Calculated properties

clinocervantite (antimony tetroxide), substitutional nitrogen on the oxygen site (N_O), 8f site at (0.09, 0.09, 0.97), most favorable growth conditions for the defect
functional: r2SCAN with HSE06 band edges
formation energy E_f of the defect with charge +1 for a Fermi level at the top of the valence band: 3.13 eV
formation energy E_f of the defect with charge 0 for a Fermi level at the top of the valence band: 3.44 eV
formation energy E_f of the defect with charge -1 for a Fermi level at the top of the valence band: 4.65 eV

InSb2S4Cl [C2/m], substitutional oxygen on the chlorine site (O_Cl), under the most favorable growth conditions for the defect
functional: r2SCAN+rVV10 with HSE06 band edges
formation energy E_f of the defect with charge 0 for a Fermi level at the top of the valence band: 1.91 eV
formation energy E_f of the defect with charge -1 for a Fermi level at the top of the valence band: 1.92 eV

triclinic CaSi2O5, substitutional carbon on the oxygen site (C_O), 2i site at (0.07, 0.2, 0.39), under the growth conditions most favorable for the defect
functional: r2SCAN with HSE06 band edges
remark: further charges may be stable
formation energy E_f of the defect with charge -2 for a Fermi level at the top of the valence band: 12.00 eV

KNaNdTaO5 [P4/nmm], Na vacancy, in the growth that favours it most
functional: r2SCAN with HSE06 band edges
formation energy E_f of the defect with charge +3 for a Fermi level at the top of the valence band: 0.19 eV
formation energy E_f of the defect with charge +2 for a Fermi level at the top of the valence band: 0.67 eV
formation energy E_f of the defect with charge 0 for a Fermi level at the top of the valence band: 1.95 eV
formation energy E_f of the defect with charge -1 for a Fermi level at the top of the valence band: 3.12 eV

CsErZnSe3 [Cmcm], zinc vacancy defect (Vac_Zn), under the most favorable growth conditions for the defect
functional: r2SCAN+rVV10 with HSE06 band edges
formation energy E_f of the defect with charge +2 for a Fermi level at the top of the valence band: 1.09 eV
formation energy E_f of the defect with charge +1 for a Fermi level at the top of the valence band: 1.77 eV
formation energy E_f of the defect with charge 0 for a Fermi level at the top of the valence band: 1.48 eV
formation energy E_f of the defect with charge -1 for a Fermi level at the top of the valence band: 1.92 eV
formation energy E_f of the defect with charge -2 for a Fermi level at the top of the valence band: 2.99 eV

RhPSe [P2_13], substitutional nitrogen on the selenium site (N_Se), under the most favorable growth conditions for the defect
functional: r2SCAN with HSE06 band edges
formation energy E_f of the defect with charge -1 for a Fermi level at the top of the valence band: 3.97 eV

Sr3Ga2P4 [C2/c], strontium vacancy defect (Vac_Sr), 8f site at (0.12, 0.37, 0.54), most favorable growth conditions for the defect
functional: r2SCAN with HSE06 band edges
remark: further charges may be stable
formation energy E_f of the defect with charge +2 for a Fermi level at the top of the valence band: 2.30 eV
formation energy E_f of the defect with charge +1 for a Fermi level at the top of the valence band: 2.45 eV
formation energy E_f of the defect with charge 0 for a Fermi level at the top of the valence band: 2.57 eV
formation energy E_f of the defect with charge -2 for a Fermi level at the top of the valence band: 2.81 eV

silver zinc phosphate (AgZnPO4) [P2_1], native zinc interstitial (Zn_i), at the chemical potentials of the host's decomposition phases
functional: r2SCAN with HSE06 band edges
remark: further charges may be stable
formation energy E_f of the defect with charge +2 for a Fermi level at the top of the valence band: -1.40 eV
formation energy E_f of the defect with charge 0 for a Fermi level at the top of the valence band: 3.61 eV

Mg5CdS6 [C2/m], interstitial Mg, in the growth that favours it most
functional: r2SCAN with HSE06 band edges
remark: further charges may be stable
formation energy E_f of the defect with charge +2 for a Fermi level at the top of the valence band: -0.12 eV

CdGa4As4Se [R3m], arsenic-on-selenium antisite (As_Se), under the most favorable growth conditions for the defect
functional: r2SCAN with HSE06 band edges
formation energy E_f of the defect with charge 0 for a Fermi level at the top of the valence band: 0.90 eV
formation energy E_f of the defect with charge -1 for a Fermi level at the top of the valence band: 0.94 eV

Ba2Cu2Cd2S5 [C2/m], substitutional potassium on the barium site (K_Ba), under the most favorable growth conditions for the defect
functional: r2SCAN with HSE06 band edges
remark: further charges may be stable
formation energy E_f of the defect with charge +1 for a Fermi level at the top of the valence band: 1.67 eV
formation energy E_f of the defect with charge 0 for a Fermi level at the top of the valence band: 0.73 eV
formation energy E_f of the defect with charge -1 for a Fermi level at the top of the valence band: 1.05 eV

tetragonal potassium bifluoride, native potassium interstitial (K_i), under the most favorable growth conditions for the defect
functional: r2SCAN with HSE06 band edges
formation energy E_f of the defect with charge +1 for a Fermi level at the top of the valence band: -3.04 eV
formation energy E_f of the defect with charge 0 for a Fermi level at the top of the valence band: 6.14 eV

Mg2CdO3 [P-3m1], substitutional lithium on the cadmium site (Li_Cd), under the most favorable growth conditions for the defect
functional: r2SCAN with HSE06 band edges
formation energy E_f of the defect with charge +1 for a Fermi level at the top of the valence band: 0.84 eV
formation energy E_f of the defect with charge 0 for a Fermi level at the top of the valence band: 1.19 eV
formation energy E_f of the defect with charge -1 for a Fermi level at the top of the valence band: 1.87 eV

La3Mo4O16F [P-1], oxygen-on-fluorine antisite (O_F), under the most favorable growth conditions for the defect
functional: r2SCAN with HSE06 band edges
formation energy E_f of the defect with charge +1 for a Fermi level at the top of the valence band: 0.00 eV
formation energy E_f of the defect with charge 0 for a Fermi level at the top of the valence band: 1.76 eV
formation energy E_f of the defect with charge -1 for a Fermi level at the top of the valence band: 3.67 eV

beryllium diphosphide (BeP2) [C2/c], substitutional silicon on the phosphorus site (Si_P), Wyckoff site 4e at 0, 0.56, 0.25, growth conditions giving the lowest defect formation energy
functional: r2SCAN with HSE06 band edges
formation energy E_f of the defect with charge 0 for a Fermi level at the top of the valence band: 2.00 eV
formation energy E_f of the defect with charge -1 for a Fermi level at the top of the valence band: 2.25 eV

Ba2Bi2O7 [Imma], substitutional nitrogen on the oxygen site (N_O), 4e site (0, 0.25, 0.85), in equilibrium with the decomposition products of the host
functional: r2SCAN with HSE06 band edges
remark: further charges may be stable
formation energy E_f of the defect with charge +2 for a Fermi level at the top of the valence band: 1.89 eV